Calculated properties

Compound; Symmetry; Theory; Result
SrMg6Zn2; P4/mmm; DFT (r2SCAN); "hyperbolic window width 0.00 eV; mean imaginary dielectric constant ε₂ due to interband transitions at wavelengths of 800 to 2500 nm 40"
PdAu2Zn2; R-3m; hybrid DFT (HSE06); "C33 171.9 GPa; C44 53.04 GPa; VRH Poisson's ratio 0.349; longitudinal wave velocity of the polycrystalline aggregate 3.785 km s⁻¹; S-wave velocity of the polycrystalline material 1.825 km s⁻¹; Debye temperature from elastic wave velocities 244.2 K"